Calculated properties

## C20H32O6 [C2]
r²SCAN+rVV10 results
mean electron mass: 6.50 m_e

## Gd2NBr2 [P-3m1]
DFT-HSE06 results
theoretical band gap: 0.00 eV

## Hf3Pd7 [C2/m]
DFT-r2SCAN results
reflectance (450 nm): 51 %
reflectance (550 nm): 48 %
reflectance (633 nm): 49 %
reflectance (650 nm): 49 %

## Sr2Mn2O4Te [Pnma]
DFT-r2SCAN results
electrons per atom (filled shells, Mn 3d): 5.1
band centre from the valence band top (filled shells, Mn 3d): -3.45 eV
electrons per atom (filled shells, O 2p): 5.1
band centre from the valence band top (filled shells, O 2p): -3.97 eV
electrons per atom (filled shells, Te 5s): 1.8
band centre from the valence band top (filled shells, Te 5s): -10.60 eV

## wurtzite BP [P63mc], B vacancy
r²SCAN with HSE06 band edges results
remark: further charges may be stable
emission width at 300 K (electron capture at charge 0): 0.24 eV

## ordered In0.5Ga0.5P [P-4m2], Te_P (next to 4 In), site fraction 1/12
DFT-PBEsol results
theoretical widest gap near the Fermi level: 0.678 eV
theoretical gap between filled and empty levels: 0.000 eV
observed: In0.5Ga0.5P (phase not stated): band gap = 1.83 eV (p-type layer in tandem cell)

## LaMg3Rh [P2_1/m]
DFT-r2SCAN results
volume: 23.3 Å³/atom

## CeAm2O4 [Pbam]
r²SCAN+U results
remark: Two compounds that might be among its lowest competing phases, Ce15AmO24 (structure by analogy, space group C2, with 40 atoms in its primitive cell) and Ce5Am11O24 (structure by analogy, space group P1, with 40 atoms in its primitive cell), went uncalculated, so the energy above the hull may be too low
energy above hull: 2 meV/atom

## Mg8Cu2Zn [Immm]
DFT-r2SCAN results
colour CIELAB (L*): 92
colour CIELAB (a*): 0.00
colour CIELAB (b*): -1
colour CIELAB (C*): 1

## Ge2AsTe3 [Immm]
r²SCAN+rVV10 results
density: 6.51 g/cm³
energy above competing phases: 109 meV/atom
cohesive energy: 3.04 eV/atom
states at Fermi level: 0.52 per eV per atom

## RuAgCu2 [P2/m], +3.6% biaxial (001) strain at constant perpendicular cell length
PET-OMat-S (machine-learned potential) results
energy relative to the unstrained cell: 38.81 meV/atom
mean in-plane stress, positive in tension: 11.27 GPa

## Mn4Ni5Zn [P4/mmm]
DFT-r2SCAN results
nearest neighbours (Ni–Zn): 2.49 Å
nearest neighbours (Mn–Ni): 2.50 Å